At the HISS level, the point defect S$_{O}$ (site 4 of 8) in TiV$_2$NbO$_8$ (titanium vanadium niobium oxide) (#6) (1/16 substitution) shows a cell spin magnetic moment of 4 μ_B and a largest single-site spin moment (m$_{max}$) of 1.385 μ_B.
According to HSEsol, a neutral Sb vacancy (6-fold site) in BiSbSTe2 (P1) (30-atom cell) (remark: doubtful) has a cell spin magnetic moment of 1 μ_B.
According to DFT-PBEsol, Ge incorporated on the B sublattice (Ge_B) (site 1 of 2) in β-ZnB₄O₇ (1 of 16 replaced) has a cell spin magnetic moment of 0.999 μ_B and a largest single-site spin moment (m$_{max}$) of 0.350 μ_B.
According to PBEsol+SOC, the point defect Ir$_{Ta}$ in wolframite-type GaTaO$_4$ (1/4 substitution) (remark: doubtful) has a cell spin magnetic moment of 0.296 μ_B, a largest single-site spin moment (m$_{max}$) of 0.150 μ_B and a maximum absolute m$_{orb}$ over all atomic sites of 0.011 μ_B.
According to r2SCAN+D3(BJ), Lu substituting for Mg in Mg2SiO4 (Fd-3m) (1 in 8) has a cell spin magnetic moment of 1 μ_B.
At the DFT-r2SCAN level, the neutral point defect Sc$_{Sr}$ in BaSr$_2$Sc$_2$O$_6$ (barium strontium scandium oxide) (#139) (simulation box of 33 atoms) (remark: doubtful) shows a cell spin magnetic moment of 0.500 μ_B and a largest single-site spin moment (m$_{max}$) of 0.036 μ_B.
At the r2SCAN+D3(BJ) level, Na substituting for Ba in BaGaBO3F2 (P63/m) (1 in 6) shows a cell spin magnetic moment of 1 μ_B and a largest single-site spin moment (m$_{max}$) of 0.067 μ_B.
At the DFT-r2SCAN level, the point defect Ge$_{B}$ in Ca$_3$BPO$_3$ (#194) (1/6 substitution) shows a cell spin magnetic moment of 1 μ_B and a largest single-site spin moment (m$_{max}$) of 0.120 μ_B.
According to DFT-r2SCAN, the neutral point defect V$_{K}$ (site 2 of 2) in K$_3$Ta$_2$FeO$_9$ (potassium tantalum iron oxide) (#164) (simulation box of 30 atoms) has a cell spin magnetic moment of 7 μ_B and a largest single-site spin moment (m$_{max}$) of 2.328 μ_B.
According to PBEsol+D3(BJ), Cu substituting for Mg (site 1 of 2) in Mg2SnGeN4 (Pc) (12.5% Cu) has a cell spin magnetic moment of 1 μ_B and a largest single-site spin moment (m$_{max}$) of 0.445 μ_B.
At the rVV10 level, the neutral point defect V$_{Se}$ (next to 1 Hf and 2 Zr) in Hf$_3$ZrS$_6$Se$_2$ (#6) (simulation box of 24 atoms) (remark: doubtful: the moment doesn't fit the electron count, so bands are partly filled on this k-mesh) shows a cell spin magnetic moment of 1.708 μ_B and a largest single-site spin moment (m$_{max}$) of 0.267 μ_B.
At the DFT-PBEsol level, the neutral point defect V$_{W}$ (next to 3 S and 3 Se) in W$_2$Mo$_3$S$_6$Se$_4$ (#8) (simulation box of 30 atoms) (remark: doubtful) shows a cell spin magnetic moment of 0.000 μ_B.
According to r2SCAN+rVV10, Na substituting for Mg in wolframite-type MgWO4 (P2/c) (1 in 4) has a cell spin magnetic moment of 1 μ_B and a largest single-site spin moment (m$_{max}$) of 0.404 μ_B.
According to AM05, the neutral point defect V$_{In}$ (site 4 of 4) in In$_4$GaAs$_5$ (indium gallium arsenide) (#8) (simulation box of 30 atoms) (remark: doubtful) has a cell spin magnetic moment of 0.961 μ_B.
According to DFT-r2SCAN, a neutral As vacancy in RbNa5As2 (Immm) (32-atom cell) (remark: doubtful) has a cell spin magnetic moment of 0.926 μ_B.
According to DFT-PBEsol, the point defect In$_{Mn}$ (site 2 of 2) in MnSb$_2$Te$_4$ (#2) (1/4 substitution) (remark: not the ground state; doubtful: the moment doesn't fit the electron count, so bands are partly filled on this k-mesh) has a cell spin magnetic moment of 14.45 μ_B and a largest single-site spin moment (m$_{max}$) of 4.171 μ_B.
According to r2SCAN+rVV10, the neutral point defect Pt$_{Cu}$ (site 1 of 2) in FePtCu$_2$ intermetallic (#119) (simulation box of 32 atoms) (remark: doubtful) has a cell spin magnetic moment of 29.33 μ_B.
At the DFT-PBEsol level, the point defect Na$_{Al}$ in Ca$_4$Al$_6$O$_{13}$ (calcium aluminum oxide) (#217) (1/12 substitution) shows a cell spin magnetic moment of 2 μ_B and a largest single-site spin moment (m$_{max}$) of 0.299 μ_B.
At the DFT-PBEsol level, the point defect Cl$_{O}$ (next to 3 V) in CaV$_2$O$_5$ (calcium vanadium oxide) (#11) (1/20 substitution) (remark: doubtful: it relaxed to a cell whose proportions differ from the given one's by over 8%) shows a cell spin magnetic moment of 1 μ_B and a largest single-site spin moment (m$_{max}$) of 0.864 μ_B.
According to DFT-r2SCAN, the neutral point defect V$_{Ba}$ in BaHfS$_3$ (barium hafnium sulfide) (#167) (simulation box of 30 atoms) (remark: doubtful: the moment doesn't fit the electron count, so bands are partly filled on this k-mesh) has a cell spin magnetic moment of 1.821 μ_B and a largest single-site spin moment (m$_{max}$) of 0.261 μ_B.
According to DFT-r2SCAN, the point defect Ti$_{Zr}$ (site 1 of 2) in ZrPdAs (zirconium palladium arsenide) (#194) (1/16 substitution) (remark: doubtful: the moment doesn't fit the electron count, so bands are partly filled on this k-mesh) has a cell spin magnetic moment of 0.555 μ_B and a largest single-site spin moment (m$_{max}$) of 0.864 μ_B.
According to HSE06+D3(BJ), the neutral point defect H$_{i}$ in W$_3$VS$_5$Se$_3$ (#156) (simulation box of 36 atoms) has a cell spin magnetic moment of 1.988 μ_B and a largest single-site spin moment (m$_{max}$) of 0.640 μ_B.